Calculated properties

| Formula | Space group | Method | Net moment [μB/atom] |
|---|---|---|---|
| SrZrGeO5 | C2/c | r2SCAN+rVV10 | 0.00 |